Computed values

formula  space group  functional  harmonic vibrational heat capacity at 298 K calculated with r2SCAN [J/(mol K)]
HgCdBr4  R-3m  r2SCAN+rVV10, harmonic, at constant volume  146.4
Ti5C4O  R-3m  r2SCAN, harmonic, at constant volume  179